| Compound | Space group | Case | Theory | Result |
|---|---|---|---|---|
| Ge0.625Sn0.375S | Pnma | disordered solid solution | HSE06 | calculated band gap with SOC 1.54 eV; calculated smallest valence-to-conduction band separation at the same k-point 1.84 eV; calculated band-gap bowing 0.34 eV |
| Sr2SnGeN | P2_1/m | - | HSE06 | calculated band gap with SOC 0.00 eV |
| SrRh2Ir3 | P6/mmm | - | r2SCAN | calculated band gap with SOC 0.00 eV |
| Sb4Te2Se | R-3m | - | HSE06 | calculated band gap with SOC 0.00 eV |
| Na6Ag6ClF23 | Cm | - | HSE06 | calculated band gap with SOC 2.38 eV |
| La6IrS5 | C2/m | - | r²SCAN+rVV10 | calculated band gap with SOC 0.00 eV |
| TaCoRhIr | Pmmm | - | r2SCAN | calculated band gap with SOC 0.00 eV |
| Hf2TaRh5 | Pbam | - | r2SCAN | calculated band gap with SOC 0.00 eV |
| La2SnGe2 | P4/mbm | - | r2SCAN | calculated band gap with SOC 0.00 eV |
| CaRhPtGa2 | P4/nmm | - | r2SCAN | calculated band gap with SOC 0.00 eV |
| AgSn2GeSe4 | P2/m | - | r2SCAN | calculated band gap with SOC 0.00 eV |
| Tl3Np3PuSe8 | R-3m | - | r²SCAN+rVV10 | calculated band gap with SOC 0.00 eV |
| La3Au8Al3 | C2/m | - | r2SCAN | calculated band gap with SOC 0.00 eV |
| Pt8SiB2 | C2/m | - | r2SCAN | calculated band gap with SOC 0.00 eV |
| Sc2Rh3Pt3 | Pmmm | - | r2SCAN | calculated band gap with SOC 0.00 eV |
| MgGe0.375Si0.625As2 | I-42d | disordered solid solution | HSE06 | calculated band gap with SOC 1.80 eV |
| Ba3VPO8 | R-3m | disordered solid solution | HSE06 | calculated band gap with SOC 5.34 eV |
| Y6Zn2Sb | Immm | - | r2SCAN | calculated band gap with SOC 0.00 eV |
| CsCuScTe3 | P2_1/m | - | HSE06 | calculated band gap with SOC 0.00 eV |
| Rh5IrZn4 | P4/mmm | - | r2SCAN | calculated band gap with SOC 0.00 eV |
| Sc5TiAu6 | Immm | - | r2SCAN | calculated band gap with SOC 0.00 eV |
| Hf2Pt | I4/mmm | - | r2SCAN | calculated band gap with SOC 0.00 eV |
| PtTeSe | P3m1 | - | HSE06 | calculated band gap with SOC 0.00 eV |
| CuAl0.875Ga0.125Te2 | I-42d | disordered solid solution | HSE06 | calculated band gap with SOC 1.79 eV |
| AmZnPO | R-3m | - | r2SCAN | calculated band gap with SOC 0.00 eV |
| Ba2Sn0.111Zr0.889O4 | I4/mmm | disordered solid solution | HSE06 | calculated band gap with SOC 4.82 eV; calculated smallest valence-to-conduction band separation at the same k-point 5.08 eV |
| Rb2Cd2SbP | P-6m2 | - | r²SCAN+rVV10 | calculated band gap with SOC 0.00 eV |
| Ba3Sr5Ti8O24 | P4/mmm | - | HSE06 | calculated band gap with SOC 3.28 eV |